formula  symmetry  method  result
Y2CoAlO6  P2_1/c  r2SCAN+U  principal component of the electric field gradient at the yttrium site -6.74 ×10²¹ V/m²; EFG asymmetry parameter η at the Y site 0.24; principal component of the electric field gradient at the cobalt site 0.84 ×10²¹ V/m²; EFG asymmetry parameter η at the Co site 0.33; unsigned quadrupole coupling constant (QCC) of Co 8.53 MHz; frequency of the uppermost Co NQR line 1.81 MHz
Ni9GaAs2  P4/mmm  r2SCAN  principal component of the electric field gradient at the gallium site 0.06 ×10²¹ V/m²; EFG asymmetry parameter η at the Ga site 0.00; unsigned quadrupole coupling constant (QCC) of Ga 0.259 MHz; frequency of the uppermost Ga NQR line 0.129 MHz; principal component of the electric field gradient at the arsenic site 0.67 ×10²¹ V/m²; EFG asymmetry parameter η at the As site 0.00
ScHfC  Pmmn  r2SCAN  principal component of the electric field gradient at the scandium site 3.78 ×10²¹ V/m²; EFG asymmetry parameter η at the Sc site 0.08; unsigned quadrupole coupling constant (QCC) of Sc 20.1 MHz; frequency of the uppermost Sc NQR line 4.30 MHz; principal component of the electric field gradient at the hafnium site -25.0 ×10²¹ V/m²; EFG asymmetry parameter η at the Hf site 0.02
Y3Pt4Ge13  R3c  r2SCAN  principal component of the electric field gradient at the yttrium site 5.27 ×10²¹ V/m²; EFG asymmetry parameter η at the Y site 0.18
TmRh4B4  P4_2/nmc  r2SCAN  principal component of the electric field gradient at the rhodium site -2.98 ×10²¹ V/m²; EFG asymmetry parameter η at the Rh site 0.47; principal component of the electric field gradient at the boron site -0.43 ×10²¹ V/m²; EFG asymmetry parameter η at the B site 0.44; unsigned quadrupole coupling constant (QCC) of B 0.422 MHz; frequency of the uppermost B NQR line 0.218 MHz
BaRuIn4  Pmma  r2SCAN  principal component of the electric field gradient at the barium site -6.49 ×10²¹ V/m²; EFG asymmetry parameter η at the Ba site 0.71; unsigned quadrupole coupling constant (QCC) of Ba 37.0 MHz; frequency of the uppermost Ba NQR line 20.0 MHz; principal component of the electric field gradient at the ruthenium site 1.73 ×10²¹ V/m²; EFG asymmetry parameter η at the Ru site 0.67
Au2PdGa  Fmmm  r2SCAN  principal component of the electric field gradient at the palladium site 5.90 ×10²¹ V/m²; EFG asymmetry parameter η at the Pd site 0.65; unsigned quadrupole coupling constant (QCC) of Pd 94.1 MHz; frequency of the uppermost Pd NQR line 26.4 MHz; principal component of the electric field gradient at the gallium site -4.97 ×10²¹ V/m²; EFG asymmetry parameter η at the Ga site 0.64
ZrSnO4  I4_1/a  r2SCAN  principal component of the electric field gradient at the zirconium site 2.91 ×10²¹ V/m²; EFG asymmetry parameter η at the Zr site 0.00; unsigned quadrupole coupling constant (QCC) of Zr 12.4 MHz; frequency of the uppermost Zr NQR line 3.71 MHz; principal component of the electric field gradient at the tin site 11.4 ×10²¹ V/m²; EFG asymmetry parameter η at the Sn site 0.00
CuMo2SbO8  C2/c  r2SCAN  principal component of the electric field gradient at the copper site -2.28 ×10²¹ V/m²; EFG asymmetry parameter η at the Cu site 0.82; unsigned quadrupole coupling constant (QCC) of Cu 12.1 MHz; frequency of the uppermost Cu NQR line 6.71 MHz; principal component of the electric field gradient at the molybdenum site -9.80 ×10²¹ V/m²; EFG asymmetry parameter η at the Mo site 0.69
Ba2Pt4AuSn3  P-4m2  r2SCAN  principal component of the electric field gradient at the barium site -1.08 ×10²¹ V/m²; unsigned quadrupole coupling constant (QCC) of Ba 6.17 MHz; frequency of the uppermost Ba NQR line 3.09 MHz
Mn2RuRh  P4/mmm  r2SCAN  principal component of the electric field gradient at the manganese site 0.00 ×10²¹ V/m²; principal component of the electric field gradient at the ruthenium site 0.24 ×10²¹ V/m²; EFG asymmetry parameter η at the Ru site 0.00; unsigned quadrupole coupling constant (QCC) of Ru 2.67 MHz; frequency of the uppermost Ru NQR line 0.800 MHz; principal component of the electric field gradient at the rhodium site 1.80 ×10²¹ V/m²
TiMoP2  P-3m1  r2SCAN  principal component of the electric field gradient at the titanium site -1.16 ×10²¹ V/m²; EFG asymmetry parameter η at the Ti site 0.00; unsigned quadrupole coupling constant (QCC) of Ti 6.93 MHz; frequency of the uppermost Ti NQR line 1.48 MHz; principal component of the electric field gradient at the molybdenum site -6.31 ×10²¹ V/m²; EFG asymmetry parameter η at the Mo site 0.00
Mg2ZrZn  P4mm  r2SCAN  principal component of the electric field gradient at the zirconium site 3.48 ×10²¹ V/m²; EFG asymmetry parameter η at the Zr site 0.00; unsigned quadrupole coupling constant (QCC) of Zr 14.8 MHz; frequency of the uppermost Zr NQR line 4.45 MHz; principal component of the electric field gradient at the zinc site -0.73 ×10²¹ V/m²; EFG asymmetry parameter η at the Zn site 0.00
CsNaAgBr3  P21/m  r2SCAN+rVV10  principal component of the electric field gradient at the cesium site -3.92 ×10²¹ V/m²; EFG asymmetry parameter η at the Cs site 0.15; unsigned quadrupole coupling constant (QCC) of Cs 0.325 MHz; frequency of the uppermost Cs NQR line 0.069 MHz; principal component of the electric field gradient at the sodium site -0.23 ×10²¹ V/m²; EFG asymmetry parameter η at the Na site 0.96
double perovskite Ba2MgUO6  -  r2SCAN  principal component of the electric field gradient at the barium site 0.00 ×10²¹ V/m²; principal component of the electric field gradient at the magnesium site 0.00 ×10²¹ V/m²; principal component of the electric field gradient at the uranium site 0.00 ×10²¹ V/m²; principal component of the electric field gradient at the oxygen site 0.66 ×10²¹ V/m²; EFG asymmetry parameter η at the O site 0.00; unsigned quadrupole coupling constant (QCC) of O 0.406 MHz
CrRh5Cu2  I4/mmm  r2SCAN  principal component of the electric field gradient at the chromium site -1.69 ×10²¹ V/m²; EFG asymmetry parameter η at the Cr site 0.00; unsigned quadrupole coupling constant (QCC) of Cr 6.14 MHz; frequency of the uppermost Cr NQR line 3.07 MHz; principal component of the electric field gradient at the copper site 0.12 ×10²¹ V/m²; EFG asymmetry parameter η at the Cu site 0.00
Cs2UF8  Imm2  r2SCAN  principal component of the electric field gradient at the cesium site -10.6 ×10²¹ V/m²; EFG asymmetry parameter η at the Cs site 0.55; unsigned quadrupole coupling constant (QCC) of Cs 0.877 MHz; frequency of the uppermost Cs NQR line 0.182 MHz; principal component of the electric field gradient at the uranium site 61.0 ×10²¹ V/m²; EFG asymmetry parameter η at the U site 0.03
CaY2CuAu2In3  Amm2  r2SCAN  principal component of the electric field gradient at the calcium site -1.48 ×10²¹ V/m²; EFG asymmetry parameter η at the Ca site 0.73; unsigned quadrupole coupling constant (QCC) of Ca 1.46 MHz; frequency of the uppermost Ca NQR line 0.296 MHz; principal component of the electric field gradient at the yttrium site 3.30 ×10²¹ V/m²; EFG asymmetry parameter η at the Y site 0.48
Ti6SiN4  Cmcm  r2SCAN  principal component of the electric field gradient at the silicon site 1.45 ×10²¹ V/m²; EFG asymmetry parameter η at the Si site 0.60
Co3Ge7  Im-3m  r2SCAN  principal component of the electric field gradient at the cobalt site -1.14 ×10²¹ V/m²; EFG asymmetry parameter η at the Co site 0.00; unsigned quadrupole coupling constant (QCC) of Co 11.6 MHz; frequency of the uppermost Co NQR line 2.49 MHz
SrLaAl  P6_3/mmc  r2SCAN  principal component of the electric field gradient at the strontium site 2.21 ×10²¹ V/m²; EFG asymmetry parameter η at the Sr site 0.00; unsigned quadrupole coupling constant (QCC) of Sr 16.3 MHz; frequency of the uppermost Sr NQR line 2.72 MHz; principal component of the electric field gradient at the lanthanum site -5.99 ×10²¹ V/m²; EFG asymmetry parameter η at the La site 0.00
Tl2HfBr4F2  C2/m  r2SCAN+rVV10  principal component of the electric field gradient at the thallium site -3.63 ×10²¹ V/m²; EFG asymmetry parameter η at the Tl site 0.51; principal component of the electric field gradient at the hafnium site -49.5 ×10²¹ V/m²; EFG asymmetry parameter η at the Hf site 0.03; unsigned quadrupole coupling constant (QCC) of Hf 4036 MHz; frequency of the uppermost Hf NQR line 865 MHz
CsAgPaTe4  P21/m  r2SCAN+rVV10  principal component of the electric field gradient at the cesium site 2.98 ×10²¹ V/m²; EFG asymmetry parameter η at the Cs site 0.54; unsigned quadrupole coupling constant (QCC) of Cs 0.247 MHz; frequency of the uppermost Cs NQR line 0.051 MHz; principal component of the electric field gradient at the silver site -7.25 ×10²¹ V/m²; EFG asymmetry parameter η at the Ag site 0.72
K2Mg3Br8  C2/m  r2SCAN+rVV10  principal component of the electric field gradient at the potassium site -1.64 ×10²¹ V/m²; EFG asymmetry parameter η at the K site 0.12; unsigned quadrupole coupling constant (QCC) of K 2.39 MHz; frequency of the uppermost K NQR line 1.20 MHz
Rb2EuF6  P-3m1  r2SCAN  principal component of the electric field gradient at the rubidium site -3.26 ×10²¹ V/m²; EFG asymmetry parameter η at the Rb site 0.01; unsigned quadrupole coupling constant (QCC) of Rb 10.5 MHz; frequency of the uppermost Rb NQR line 5.27 MHz; principal component of the electric field gradient at the fluorine site 8.81 ×10²¹ V/m²; EFG asymmetry parameter η at the F site 0.02
Ti5Al2C2N  R-3m  r2SCAN  principal component of the electric field gradient at the nitrogen site -0.13 ×10²¹ V/m²; EFG asymmetry parameter η at the N site 0.00; unsigned quadrupole coupling constant (QCC) of N 0.066 MHz; frequency of the uppermost N NQR line 0.050 MHz
BaIrTeO6  P312  r2SCAN  principal component of the electric field gradient at the barium site -14.3 ×10²¹ V/m²; EFG asymmetry parameter η at the Ba site 0.06; unsigned quadrupole coupling constant (QCC) of Ba 81.4 MHz; frequency of the uppermost Ba NQR line 40.7 MHz; principal component of the electric field gradient at the tellurium site 8.04 ×10²¹ V/m²; EFG asymmetry parameter η at the Te site 0.29
Sr4Ge5Si2  P2/m  r2SCAN  principal component of the electric field gradient at the silicon site 1.07 ×10²¹ V/m²; EFG asymmetry parameter η at the Si site 0.93
Ti2WGa2  P4/mbm  r2SCAN  principal component of the electric field gradient at the gallium site -4.91 ×10²¹ V/m²; EFG asymmetry parameter η at the Ga site 0.84; unsigned quadrupole coupling constant (QCC) of Ga 20.3 MHz; frequency of the uppermost Ga NQR line 11.3 MHz
PbVO3Cl  Pnma  r2SCAN+rVV10  principal component of the electric field gradient at the lead site -4.96 ×10²¹ V/m²; EFG asymmetry parameter η at the Pb site 0.25; principal component of the electric field gradient at the vanadium site 2.23 ×10²¹ V/m²; EFG asymmetry parameter η at the V site 0.26; unsigned quadrupole coupling constant (QCC) of V 2.80 MHz; frequency of the uppermost V NQR line 0.597 MHz
W3NiB3  Cmcm  r2SCAN  principal component of the electric field gradient at the nickel site -2.50 ×10²¹ V/m²; EFG asymmetry parameter η at the Ni site 0.94; unsigned quadrupole coupling constant (QCC) of Ni 9.78 MHz; frequency of the uppermost Ni NQR line 5.56 MHz
Ba2Ag6Zn3  P-62m  r2SCAN  principal component of the electric field gradient at the barium site 2.55 ×10²¹ V/m²; EFG asymmetry parameter η at the Ba site 0.00; unsigned quadrupole coupling constant (QCC) of Ba 14.5 MHz; frequency of the uppermost Ba NQR line 7.27 MHz; principal component of the electric field gradient at the zinc site 3.68 ×10²¹ V/m²; EFG asymmetry parameter η at the Zn site 0.77